monoclinic SeCl3AsF6 (P2_1/c, monoclinic) / r2SCAN+rVV10 / mean Bader basin volume (As): 5.0 Å³ / mean Bader basin volume (Se): 15.3 Å³ / mean Bader basin volume (Cl): 29.4 Å³ / mean Bader basin volume (F): 14.9 Å³
hexagonal BiZr3 (P6_3/mmc, hexagonal) / PET-OMat-S (machine-learned potential) / lowest optical phonon at the zone centre (negative if imaginary): -85.48 cm⁻¹
RbK2InAs2 (Cmce) / Boltzmann equation in r2SCAN+rVV10 / share of the lattice thermal conductivity that is tunnelling between modes in r2SCAN with dispersion forces at 300 K: 19 % / ratio of the best direction's lattice thermal conductivity to the worst's at 300 K by the Boltzmann equation in r2SCAN: 1.53 / lattice thermal conductivity in its worst direction at 300 K by the Boltzmann equation in r2SCAN: 0.66 W/(m K) / mean width of the phonons, as a share of their frequency, in r2SCAN with dispersion forces at 300 K: 2.9 % / mean lattice thermal conductivity at 300 K by the Boltzmann equation in r2SCAN: 0.86 W/(m K)
monoclinic ScCuCaS3 (P2_1/m, monoclinic) / DFT (r2SCAN) / energy above hull: 5 meV/atom / cohesive energy: 4.96 eV/atom / density: 3.47 g/cm³
tetragonal TcTiO4 (I4_1md, tetragonal) / DFT (r2SCAN) / magnetic moment: 0.00 μB/atom
rhombohedral AmYN2 (R-3m, rhombohedral) / DFT (r2SCAN) / field gradient Vzz (Y): 0.16 ×10²¹ V/m² / field gradient's asymmetry (Y): 0.00 / field gradient Vzz (N): -0.06 ×10²¹ V/m² / field gradient's asymmetry (N): 0.00 / quadrupole coupling size (N): 0.028 MHz / highest NQR line (N): 0.021 MHz
tetragonal InPt2SrGe (P4/nmm, tetragonal) / DFT (r2SCAN) / absorption of a small sphere in water (400 to 700 nm): 28 μm²/μm³ / absorption of a small sphere in water (700 to 1350 nm): 6.2 μm²/μm³
tetragonal BiCaS2F (P4/nmm, tetragonal) / r2SCAN+rVV10 / nearest neighbours (Ca–F): 2.36 Å / nearest neighbours (Bi–S): 2.50 Å